Computed values

formula; space group; system; method; remark; result
In₂SnTe₄; I4̄, No. 82; -; r2SCAN and r2SCAN+rVV10; signs depend on the cell's orientation; "r41 (ionic) -11.3 pm/V; r63 (ionic) 0.06 pm/V; r51 (ionic) -1.80 pm/V; r13 (ionic) -0.45 pm/V"
Cs2NbTe3; Cmcm; -; r2SCAN+rVV10; -; saturation magnetization 0.045 T
Pd₂Pt₂SeS₃; P4̄m2, No. 115; -; DFT-r2SCAN; -; "plasma energy ħω_p 0.37 eV; rms electron group velocity at EF 1.42 ×10⁵ m/s; ρλ 563 ×10⁻¹⁶ Ω m²; minimum plasma frequency 0.28 eV; maximum plasma frequency 0.41 eV; figure of merit ρλ along the optimal transport axis 483 ×10⁻¹⁶ Ω m²"
Mg₂ScO₂(BO₃); Pbam, No. 55; -; QSGW; -; smallest direct gap from quasiparticle self-consistent GW 9.58 eV
Li₂Ti₃Pt₂AuAl₃; Imm2, No. 44; -; DFT-HSE06; -; net spin moment 0.00 μB per atom
FeCo₄Al; C2/m, No. 12; -; DFT-r2SCAN; -; "elongation of the equilibrium crystal shape 1.02; flatness of the Wulff polyhedron 1.01; Wulff-averaged surface energy 2.409 J m⁻²; nanoparticle formation energy (size 5 nm) 0.015 eV/atom; degree of sphericity of the equilibrium crystal habit 0.94"
BaZn₂(AsO₄)₂; P2₁/c, No. 14; Al substitutional on Zn (Al_Zn), reduced coordinates (0.08, 0.69, 0.06), position 4e; r2SCAN with HSE06 band edges; -; "unpaired electron count at charge +1 0.00; unpaired electron count at charge 0 1; unpaired electron count at charge -1 0.00"
KCoO2; I-42d; -; r2SCAN+U; without LO-TO splitting; ω_max(Γ) 714 cm⁻¹
Ba3CrO6; Cmc21; -; DFT-r2SCAN; -; heat of formation -2.64 eV/atom
Li2PaUN4; I-4m2; -; DFT-r2SCAN; -; "theoretical smallest direct band-gap energy Eg,dir 0.90 eV; theoretical band gap including spin-orbit coupling 0.41 eV"
Ra₃USe₇; Imm2, No. 44; -; r2SCAN+rVV10; -; electron effective mass m* 0.48 m_0
Cs₂NbVS₅; Cm, No. 8; -; DFT-r2SCAN; -; volume per atom 30.8 Å^3/atom
Y₂GaSnGe; Pmmn, No. 59; -; DFT-r2SCAN; -; "Y 4d projected DOS at the Fermi level (states/eV per Y atom) 0.65; Ga 4s projected DOS at the Fermi level (states/eV per Ga atom) 0.026; Ga 4p projected DOS at the Fermi level (states/eV per Ga atom) 0.29; Sn 5s projected DOS at the Fermi level (states/eV per Sn atom) 0.050; Sn 5p projected DOS at the Fermi level (states/eV per Sn atom) 0.19; Ge 4s projected DOS at the Fermi level (states/eV per Ge atom) 0.025"
Al₂CS; P4̄m2, No. 115; C vacancy (V_C); r2SCAN with HSE06 band edges; further charges may be stable; "zero-phonon line for electron capture in charge state +4 0.92 eV; reorganization energy for electron capture by the q = +4 defect 0.74 eV; mean phonon energy ħω for electron capture at q = +4 28 meV; lower limit of the Huang-Rhys parameter for electron capture at q = +4 26.6; classical nonradiative multiphonon (NMP) barrier for electron capture in charge state +4 0.01 eV"
SrGaZr₂N₄; Cmcm, No. 63; -; DFT-r2SCAN; -; "unscreened plasma energy of the conduction electrons 2.80 eV; minimum principal-axis bare plasma energy ħω_p,min 1.17 eV; ħω of the lowest plasmon 1.76 eV; interband transition threshold 0.76 eV; optical transparency window width ΔE above the plasmon 1.57 eV; absorptance averaged over the solar spectrum in the opaque limit 68 %"
BaZnCoF₆; C2/c, No. 15; -; r2SCAN+U; -; volume per atom 15.5 Å^3/atom
Mg₂Ag₃Au₄; C2/m, No. 12; -; DFT-r2SCAN; -; electronic density of states at the Fermi level N(EF) 0.24 per eV per atom
RbMo(SO4)2; P-3; -; r2SCAN+U; -; "lattice vibrational free energy at 50 K 89 meV atom⁻¹; lattice vibrational free energy at 100 K 86 meV atom⁻¹; lattice vibrational free energy at 200 K 75 meV atom⁻¹; lattice vibrational free energy at 298 K 58 meV atom⁻¹; lattice vibrational free energy at 600 K -28 meV atom⁻¹; lattice vibrational free energy at 1000 K -193 meV atom⁻¹"
Na₃Cd₂RuO₆; C2/m, No. 12; -; DFT-r2SCAN; -; maximum sphere-projected spin moment 1.64 μ_B
Cd₄Hg₃S₆Se; R3m, No. 160; at p = 1 GPa; DFT-PBEsol; -; softest optical mode frequency at q = 0 (negative if unstable) 15.50 cm⁻¹
Hf₃AlN(001) [Cmcm] on top of GaPO₄(101̄0) [P3₁21]; -; -; r2SCAN+rVV10; this method failed a lab check: work of separation; work of separation (WoS) 1.95 J m⁻²
CeMnSi₂; Cmcm, No. 63; -; DFT-r2SCAN; -; "interband ε2 at 0.5 eV 61; interband ε2 at 0.75 eV 44; interband ε2 at 1 eV 35; interband ε2 at 1.25 eV 26; interband ε2 at 1.5 eV 23; interband ε2 at 2 eV 19"
P21/m HfTe3(10-1) on P42/mnm ZnF2(100); -; -; r2SCAN+rVV10; this method failed a lab check: work of separation; work of separation (WoS) 0.32 J m⁻²
SrEuN₄; C2, No. 5; -; DFT-r2SCAN; -; "N–N nearest-neighbor distance 1.25 Å; first-neighbor distance r(Eu–N) 2.36 Å; first-neighbor distance r(Sr–N) 2.46 Å"
Sn₄Se₅; I4/m, No. 87; using the Sn₄S₅ cell parameters; DFT-r2SCAN; -; softest optical mode frequency at q = 0 (negative if unstable) 41.29 cm⁻¹
Fe₂CrTi₃(PO₄)₆; P1, No. 1; -; r2SCAN+U; -; "n(Fe 3d) per atom summed over filled states 6.1; centre of gravity of the occupied Fe 3d states with respect to the top of the valence band -4.80 eV; n(Cr 3d) per atom summed over filled states 4.0; centre of gravity of the occupied Cr 3d states with respect to the top of the valence band -4.11 eV; n(Ti 3d) per atom summed over filled states 1.9; centre of gravity of the occupied Ti 3d states with respect to the top of the valence band -5.76 eV"
Rb₂Ca₂SbBi; P4mm, No. 99; -1.5% uniaxial strain parallel to [100]; DFT-PBEsol; without LO-TO splitting; ω_max(Γ) 196 cm⁻¹
Ti₄C₃O; R3̄m, No. 166; -; DFT-r2SCAN; -; net spin moment 0.00 μB per atom
Cs4BeSb2; R-3m; -; DFT-HSE06; -; theoretical band-gap energy 1.73 eV
BaSrSi; Pnma; -; r2SCAN shifted to the HSE06 gap; -; "refractive index for 589 nm light polarised parallel to the a-axis 4.06; b-axis refractive index at 589 nm 3.80; nc(589 nm) 3.91"
SrAu₃Sc₄O₁₂; Im3̄, No. 204; -; DFT-HSE06; -; theoretical band-gap energy 0.00 eV
CaLuCuS₃; Cmcm, No. 63; using the CaScCuS₃ cell parameters; DFT-HSE06; -; theoretical band-gap energy 2.15 eV